DFT results

DFT-r2SCAN run on Sr2MgAg3 [Cm, no. 8] finished: reflectance (450 nm) = 66 %, reflectance (550 nm) = 72 %, reflectance (633 nm) = 70 %, reflectance (650 nm) = 69 %
DFT-r2SCAN run on Cu2SeF [C2/m, no. 12] finished: reflectance (450 nm) = 13 %, reflectance (550 nm) = 22 %, reflectance (633 nm) = 34 %, reflectance (650 nm) = 36 %
DFT-r2SCAN run on Ca5Ir2Bi [I4/mcm] finished: reflectance (450 nm) = 42 %, reflectance (550 nm) = 36 %, reflectance (633 nm) = 39 %, reflectance (650 nm) = 39 %
DFT-r2SCAN run on Hf2CTe [R3m] finished: reflectance (450 nm) = 38 %, reflectance (550 nm) = 41 %, reflectance (633 nm) = 45 %, reflectance (650 nm) = 45 %
DFT-r2SCAN run on Y2MgZrO [P4/mmm, no. 123] finished: reflectance (450 nm) = 53 %, reflectance (550 nm) = 52 %, reflectance (633 nm) = 48 %, reflectance (650 nm) = 49 %
DFT-r2SCAN run on Rh2Ir3 [I4/mmm, no. 139] finished: reflectance (450 nm) = 77 %, reflectance (550 nm) = 78 %, reflectance (633 nm) = 77 %, reflectance (650 nm) = 77 %
r²SCAN+rVV10 run on Y4RhTe2Se [P2/m, no. 10] finished: reflectance (450 nm) = 35 %, reflectance (550 nm) = 34 %, reflectance (633 nm) = 28 %, reflectance (650 nm) = 26 %
DFT-r2SCAN run on Hf5Ru4Zn [P4/mmm] finished: reflectance (450 nm) = 48 %, reflectance (550 nm) = 52 %, reflectance (633 nm) = 55 %, reflectance (650 nm) = 55 %
DFT-r2SCAN run on CaLa3Ru [Pmmm, no. 47] finished: reflectance (450 nm) = 50 %, reflectance (550 nm) = 52 %, reflectance (633 nm) = 53 %, reflectance (650 nm) = 52 %
r²SCAN+rVV10 run on RaInP [Pnma] finished: reflectance (450 nm) = 41 %, reflectance (550 nm) = 41 %, reflectance (633 nm) = 39 %, reflectance (650 nm) = 39 %
r²SCAN+rVV10 run on ZnAu2GeTe4 [I-42m, no. 121] finished: reflectance (450 nm) = 39 %, reflectance (550 nm) = 36 %, reflectance (633 nm) = 31 %, reflectance (650 nm) = 30 %
DFT-r2SCAN run on LaMg2Cu2 [C2/m] finished: reflectance (450 nm) = 54 %, reflectance (550 nm) = 63 %, reflectance (633 nm) = 65 %, reflectance (650 nm) = 65 %